Simulation summary

[TPSS] Pt₂NbMg in P4/mmm, No. 123 (remark: doubtful): average band velocity magnitude at EF = 5.848 10⁵ m/s
[LDA] AlInHfY in P4mm, No. 99 (remark: doubtful): average band velocity magnitude at EF = 3.215 10⁵ m/s
[PBEsol] NiAs-type ScTe in P63/mmc, -2% biaxial strain in the (11-20) plane (remark: doubtful): average band velocity magnitude at EF = 3.096 10⁵ m/s
[r²SCAN] Sn₂ScMg in P4/mmm, No. 123 (remark: doubtful): average band velocity magnitude at EF = 6.331 10⁵ m/s
[WC] W₃Nb in Immm, No. 71 (remark: doubtful): average band velocity magnitude at EF = 7.703 10⁵ m/s
[PBEsol] SnCe in Pm3̄m, No. 221: average band velocity magnitude at EF = 1.090 10⁵ m/s, spin polarisation near the Fermi level = 69.53 %, highest spin magnetic moment among all atomic sites = 0.944 Bohr magnetons
[r²SCAN] Sn2AsSe in R-3m, on the lattice of Sn2AsTe (remark: doubtful): average band velocity magnitude at EF = 6.380 10⁵ m/s